Simulation summary

At the r2SCAN+rVV10 level, Mg(0001)/ZrSe2 monolayer shows an unrelaxed work of adhesion of 0.733 J m⁻², an interlayer distance of 2.484 Å, a work function Φ of the contact of 3.874 eV and a vacuum level (VL) shift due to the added sheet of 1.165 eV.
At the r2SCAN+rVV10 level, monolayer PtS2 on ZrN(100) (remark: the sheet didn't stay whole) shows an unrelaxed work of adhesion of 2.023 J m⁻², an interlayer distance of 2.657 Å, a work function Φ of the contact of 2.240 eV and a vacuum level (VL) shift due to the added sheet of 2.909 eV.
At the r2SCAN+rVV10 level, monolayer ZrSe3 on Tl(0001) (remark: the sheet didn't stay whole) shows an unrelaxed work of adhesion of 0.955 J m⁻², an interlayer distance of 2.93 Å and a work function Φ of the contact of 3.71 eV.
At the r2SCAN+rVV10 level, Cu(111)/arsenene monolayer shows an unrelaxed work of adhesion of 1.23 J m⁻², an interlayer distance of 2.28 Å, a work function Φ of the contact of 4.96 eV and a vacuum level (VL) shift due to the added sheet of -0.605 eV.
At the r2SCAN+rVV10 level, Td-MoTe2/MoTe2 monolayer shows an unrelaxed work of adhesion of 0.336 J m⁻², an interlayer distance of 3.377 Å, a work function Φ of the contact of 4.809 eV and a vacuum level (VL) shift due to the added sheet of -0.024 eV.
According to r2SCAN+rVV10, Ti(0001)/TiS3 monolayer (remark: the sheet didn't stay whole) has an unrelaxed work of adhesion of 6.853 J m⁻², an interlayer distance of 1.66 Å, a work function Φ of the contact of 4.676 eV and a vacuum level (VL) shift due to the added sheet of 0.178 eV.
According to r2SCAN+rVV10, Al(110)/h-BN monolayer has an unrelaxed work of adhesion of 0.257 J m⁻², an interlayer distance of 3.525 Å, a work function Φ of the contact of 4.007 eV and a vacuum level (VL) shift due to the added sheet of -0.455 eV.
At the r2SCAN+rVV10 level, Cu(100)/ZrS2 monolayer shows an unrelaxed work of adhesion of 1.215 J m⁻², an interlayer distance of 2.125 Å, a work function Φ of the contact of 4.680 eV and a vacuum level (VL) shift due to the added sheet of 0.572 eV.